Calculated properties

Boltzmann equation in PBEsol gives wolframite-type scandium tantalate (P2/c, #13) a PBEsol-BTE ⟨κ$_{lat}$⟩ at 300 K of 8.38 W/m·K.
Boltzmann equation in PBEsol gives NaSbTeO$_6$ (P312, #149) (temperature: 300) a PBEsol-BTE ⟨κ$_{lat}$⟩ at 300 K of 9.42 W/m·K.